{"formula": "HfZrO4", "sg": "I41/a", "xc": "r2SCAN meta-GGA", "cell volume (24 atoms) [Å³]": 267.0}
{"formula": "Hg3Zn3SeTe5", "sg": "P3m1", "xc": "DFT (PBEsol)", "cell volume (12 atoms) [Å³]": 361.2, "volume per atom [Å³]": 30.10}
{"formula": "W5MoN6", "sg": "Imm2", "xc": "PET-OMAD-S (machine-learned potential)", "cell volume [Å³]": 241.6, "number of atoms in the cell": 24, "volume per atom [Å³]": 10.07}
{"formula": "BaZn2S3", "sg": "P42/mnm", "xc": "r2SCAN meta-GGA", "cell volume [Å³]": 539.8, "number of atoms in the cell": 24}
{"formula": "RbZnAuS2", "sg": "Cmme", "xc": "r2SCAN meta-GGA", "cell volume (20 atoms) [Å³]": 504.6}
{"formula": "Fe8Al18Si5", "sg": "R-3", "xc": "r2SCAN meta-GGA", "cell volume (hexagonal axes, 93 atoms) [Å³]": 1243, "volume per atom [Å³]": 13.37}
{"formula": "Os2HfGe", "sg": "Fm-3m", "xc": "r2SCAN+rVV10", "cell volume [Å³]": 243.8, "number of formula units Z": 4}
{"formula": "HfMoN2", "sg": "P-6m2", "xc": "DFT (PBE)", "cell volume [Å³]": 50.98, "number of formula units Z": 1}
{"formula": "ordered Sc0.25Ga0.75N", "sg": "P-43m", "xc": "DFT (PBEsol)", "cell volume [Å³]": 96.54, "number of atoms in the cell": 8}
{"formula": "IrGaGe", "sg": "P4mm", "xc": "r2SCAN meta-GGA", "cell volume [Å³]": 48.63, "number of atoms in the cell": 3}
{"formula": "Sn2GeC3N8", "sg": "Pm", "xc": "DFT (PBE)", "cell volume (Z = 1) [Å³]": 143.5}
{"formula": "La7Tl", "sg": "Fm-3m", "xc": "DFT (PBEsol)", "cell volume [Å³]": 1022, "number of formula units Z": 4, "volume per atom [Å³]": 31.93}
{"formula": "GaAlO3", "sg": "R3c", "xc": "DFT-LDA", "cell volume (hexagonal axes, Z = 6) [Å³]": 267.1}
{"formula": "SrCdCo2F8", "sg": "Cmmm", "xc": "r2SCAN+U", "cell volume (Z = 2) [Å³]": 343.9}
{"formula": "CuPt-ordered GaP0.5As0.5", "sg": "R3m", "xc": "GFN1-xTB (tight binding)", "cell volume (hexagonal axes) [Å³]": 277.9, "number of atoms in the cell": 12, "volume per atom [Å³]": 23.16}
{"formula": "AuAg2In2", "sg": "Aea2", "xc": "PET-OMAD-S (machine-learned potential)", "cell volume [Å³]": 411.3, "number of atoms in the cell": 20}
{"formula": "Ca2RhAlO6", "sg": "C2/m", "xc": "SevenNet-0 (machine-learned potential)", "cell volume [Å³]": 222.9, "number of formula units Z": 2, "volume per atom [Å³]": 11.14}
{"formula": "Cs6Pr4Te9", "sg": "P2/m", "xc": "DFT (PBE)", "cell volume (Z = 1) [Å³]": 892.8, "volume per atom [Å³]": 46.99}
{"formula": "ordered Hg0.5Zn0.5S", "sg": "Cm", "xc": "r2SCAN+rVV10", "cell volume [Å³]": 355.0, "number of atoms in the cell": 16, "volume per atom [Å³]": 22.19}
{"formula": "K2PtSb2", "sg": "Cmcm", "xc": "DFT (PBEsol)", "cell volume [Å³]": 626.1, "number of formula units Z": 4}
{"formula": "WMo3SSe7", "sg": "Pm", "xc": "vdW-DF2", "cell volume [Å³]": 276.3, "number of formula units Z": 1}
{"formula": "Al3B5N8", "sg": "Imm2", "xc": "rev-vdW-DF2", "cell volume (Z = 2) [Å³]": 325.3}
{"formula": "ZrPtGe2", "sg": "Pmn21", "xc": "DFT (PBE)", "cell volume [Å³]": 144.9, "number of atoms in the cell": 8, "volume per atom [Å³]": 18.12}
{"formula": "IrSnSe", "sg": "P21/c", "xc": "r2SCAN+SOC", "cell volume (Z = 4) [Å³]": 244.7}